First-principles data

Calculations on γ′-GaSe (R-3m) with r2SCAN+rVV10 yield a magnetic moment of 0.00 μB per atom. With HSE06+SOC, we obtain for mobile electrons in BaYAuTeSe2 (Cmcm) a Seebeck coefficient at 900 K (doping 1e+18 per cm³) of -648 μV/K, a Seebeck coefficient at 900 K (doping 1e+19 per cm³) of -450 μV/K, a Seebeck coefficient at 900 K (doping 1e+20 per cm³) of -255 μV/K and a Seebeck coefficient at 900 K (doping 1e+21 per cm³) of -90 μV/K. With r2SCAN, we obtain for SrNi2As2 (I4/mmm) an elastic constant (C11) of 164 GPa, an elastic constant (C12) of 31.3 GPa, an elastic constant (C13) of 53.1 GPa, an elastic constant (C33) of 59.0 GPa, an elastic constant (C44) of 38.6 GPa and an elastic constant (C66) of 26.5 GPa. Calculations on LiBaAgAs2 (I-4m2) with r2SCAN yield a wavelength (dip in reflectance) of 440 nm and a reflectance (dip in reflectance) of 34 %. Calculations on LiH2PO4 (Pna2_1) with r2SCAN yield an electron Frohlich coupling of 2.46, an electron polaron binding of 212 meV, an electron polaron mass of 0.91 m_e, a hole Frohlich coupling of 8.82 and a mean longitudinal polar phonon of 84 meV. Calculations on Ba3SeS2 (Immm) (at 300 K) with r2SCAN+rVV10 yield a lattice thermal conductivity of 5.3 W/(m K), an isotopically pure lattice thermal conductivity of 5.3 W/(m K), a lattice thermal conductivity in 100 nm grains of 3.0 W/(m K), a lattice thermal diffusivity of 4.4 mm²/s, an isochoric heat capacity of 1.19 MJ/(m³ K) and a heat capacity weighted anharmonic linewidth percent of frequency of 2.0. With r2SCAN+rVV10, we obtain for Hg6SSe4Te (P3m1) a formation energy of -0.20 eV per atom. Calculations on RhCuGe2 (Pmc2_1) with r2SCAN yield an electrons per atom (filled shells, Rh 4d) of 8.4, a band centre from the Fermi level (filled shells, Rh 4d) of -3.16 eV, an electrons per atom (filled shells, Cu 3d) of 9.7, a band centre from the Fermi level (filled shells, Cu 3d) of -3.88 eV, an electrons per atom (filled shells, Ge 4s) of 1.5 and a band centre from the Fermi level (filled shells, Ge 4s) of -9.04 eV. With r2SCAN, we obtain for La7Ga3 (P6_3mc) a magnetic moment of 0.00 μB per atom. With HSE06, we obtain for AuMg2GaO4 (I-42m) a theoretical band gap of 1.27 eV. With r2SCAN, we obtain for MnGe2 (I4/mcm) (remark: metallic, and in good metals electrons carry most of the heat) a bulk over shear modulus of 1.34, a longitudinal sound speed of 4.91 km/s, a transverse sound speed of 3.00 km/s, a mean sound speed of 3.31 km/s, a Debye temperature of 398 K and a minimum lattice thermal conductivity of 0.99 W/(m K). Calculations on La3Pt4Zn2 (C2/m) with r2SCAN yield a states at the Fermi level per eV per atom of its element (La 5d) of 0.84, a states at the Fermi level per eV per atom of its element (La 4f) of 0.090, a states at the Fermi level per eV per atom of its element (Pt 5d) of 0.16 and a states at the Fermi level per eV per atom of its element (Zn 3d) of 0.008. With PET-OMAD-S (machine-learned potential), we obtain for CdGeP2 (Cm) a formation energy of 0.04 eV per atom. Experimentally, CdGeP2 (I-42d) has a formation enthalpy of -97.2 kJ/mol. With r2SCAN+rVV10, we obtain for SrSbTe2F (P4/nmm) a mean Bader basin volume (Sr) of 18.0 Å³, a mean Bader basin volume (Sb) of 26.4 Å³, a mean Bader basin volume (Te) of 41.1 Å³ and a mean Bader basin volume (F) of 14.4 Å³. With r2SCAN, we obtain for Hf6CrGa2 (P-62m) a magnetic moment of 0.00 μB per atom. Calculations on a complex of a N substitutional and a S substitutional (NC–SC) in cubic diamond (C) with HSE06 yield a metastable transition level above valence band (+1/0) of 4.33 eV and a metastable transition level below conduction band (+1/0) of 0.97 eV. Calculations on Mg2Zn16Ga (R3m) with r2SCAN yield a plasma frequency of 5.51 eV, a rms Fermi velocity of 8.32 ×10⁵ m/s, a resistivity times mean free path of 14.3 ×10⁻¹⁶ Ω m², a lowest plasma frequency of 5.50 eV, a highest plasma frequency of 5.53 eV and a resistivity times mean free path along best axis of 14.2 ×10⁻¹⁶ Ω m². With r2SCAN, we obtain for the (010) surface of Cs2RbKHf2Mo2N8 (Pca21) a surface energy of 1.50 J/m². With r2SCAN+U, we obtain for Cu2NiCl6 (C2/m) a density of 3.40 g/cm³ and an energy above competing phases of 18 meV/atom. With HSE06, we obtain for PoBr (C2/m) a theoretical least direct gap of 1.14 eV, a theoretical band gap with spin-orbit coupling of 0.67 eV and a theoretical least direct gap with spin-orbit coupling of 0.67 eV. With HSE06, we obtain for the (012) facet of SbAsSe3 (P2_1/m) (half a layer of Se termination above As, from the bulk band edges) a surface ionization energy of 5.65 eV. With r2SCAN, we obtain for Cs2BaNpF8 (I-4m2) a magnetic moment of 0.25 μB per atom. With HSE06, we obtain for Mn3Fe2Sb(PO4)6 (P1) a theoretical band gap of 1.67 eV. With SevenNet-0 (machine-learned potential), we obtain for Zn3CoN (P4/mmm) (-2% uniaxial strain along [001]) a lowest optical phonon at the zone centre (negative if imaginary) of -67.48 cm⁻¹. With r2SCAN+rVV10, we obtain for BaLaAuS3 (Pnma) an elastic constant (C44) of 39.3 GPa, an elastic constant (C55) of 10.0 GPa and an elastic constant (C66) of 28.4 GPa. With HISS, we obtain for Nb5WCo4 (P4/mmm) (ε = +1.5% along [001], all other strain components zero) a density of states within about 0.2 eV of the Fermi level of 0.592 states/eV per atom. With r2SCAN with HSE06 band edges, we obtain for PtGa2 on InGaAs2(110) (remark: this method failed a lab check: a barrier's change between two contacts on one III–V crystal; this method failed a lab check: a barrier's change between two nitrides or other such compounds on Si or Ge) an electron barrier of 0.00 eV and a hole barrier of 0.52 eV. Calculations on Im-3m Ir3Ge7(110) on P-4m2 InGaAs2(100) [zincblende (110)] with r2SCAN+rVV10 yield a shortest distance across of 2.45 Å and an interface dipole of 0.0692 eV. With r2SCAN, we obtain for SrMgAu5 (I-4m2) (remark: metallic, and in good metals electrons carry most of the heat) an electronic thermal conductivity by Wiedemann Franz at 300 K of 32 W/(m K), a bulk over shear modulus of 3.92, a longitudinal sound speed of 3.13 km/s, a transverse sound speed of 1.37 km/s, a mean sound speed of 1.54 km/s, a Debye temperature of 169 K and a minimum lattice thermal conductivity of 0.44 W/(m K). Calculations on Ca5P3F (P6_3/mcm) with r2SCAN yield an electron effective mass of 1.50 electron masses. Calculations on Ti6MnGe (P-4) with r2SCAN yield a magnetic moment of 0.08 μB per atom. Calculations on CoRuS4 (P2_1/c) (double counting: fixed, bands: r2scan, kelvin: 600) with r2SCAN+DMFT at 600 K with a fixed double counting, paramagnetic yield a paramagnet's gap by DMFT of 0.0 eV.